orthorhombic HfSi$_{2}$O$_{6}$ [C222, orthorhombic]; vdW-DF-cx; conventional cell volume: 306.8 Å³; number of atoms in the cell: 18
monoclinic ordered Al$_{0.8}$Ga$_{0.2}$P$_{0.6}$As$_{0.4}$ [Cm, monoclinic]; GFN1-xTB (tight binding); unit cell volume (20 atoms): 435.2 Å³
orthorhombic Eu$_{3}$Ge$_{5}$ [Cmcm, orthorhombic]; r2SCAN; conventional cell volume: 742.4 Å³; number of formula units Z: 4; volume per atom: 23.20 Å³
tetragonal Zr$_{2}$Ga [I4/mcm, tetragonal]; rVV10; unit-cell volume: 249.0 Å³; number of formula units Z: 4
orthorhombic NbMoSe$_{4}$ [Pmma, orthorhombic]; PBE+D3(BJ); unit cell volume: 243.2 Å³; number of formula units Z: 2
monoclinic Mo$_{2}$As$_{3}$ [C2/m, monoclinic]; HSE06; unit cell volume (Z = 4): 341.0 Å³; volume per atom: 17.05 Å³
orthorhombic Pb$_{2}$LaNbS$_{5}$O [Pmm2, orthorhombic]; PBEsol; unit cell volume (10 atoms): 252.3 Å³
orthorhombic Y$_{2}$HfZrO$_{7}$ [Imma, orthorhombic]; PBE; unit-cell volume: 583.1 Å³; number of atoms in the cell: 44; volume per atom: 13.25 Å³
tetragonal Mn$_{4}$Al$_{4}$Ge [P4/nmm, tetragonal]; r2SCAN; cell volume V (Z = 2): 258.8 Å³; volume per atom: 14.38 Å³
tetragonal Ag$_{2}$BeSnTe$_{4}$ [I$\bar{4}$2m, tetragonal]; HSE06; volume of the unit cell: 484.5 Å³; number of formula units Z: 2; volume per atom: 30.28 Å³
In2AlN3 [P3m1]; MACE-MPA-0+D3(BJ) (machine-learned potential); unit cell volume (Z = 2): 166.5 Å³
FrAg2CuS2 [C2/m]; HSE06; unit cell volume (12 atoms): 398.1 Å³; volume per atom: 33.18 Å³
tetragonal MgCu$_{4}$P$_{2}$ [P4$_{2}$/mnm, tetragonal]; PBEsol; cell volume (14 atoms): 186.5 Å³; volume per atom: 13.32 Å³
Ni2GaGe3 [Pn-3m]; r2SCAN; conventional cell volume: 180.5 Å³; number of atoms in the cell: 12
monoclinic Hf$_{2}$Nb$_{5}$N$_{7}$ [C2/m, monoclinic]; PET-OMAD-S (machine-learned potential); volume of the unit cell (28 atoms): 301.4 Å³
Co16FeGe7O32 [P-43m]; r2SCAN; unit cell volume: 572.3 Å³; number of atoms in the cell: 56; volume per atom: 10.22 Å³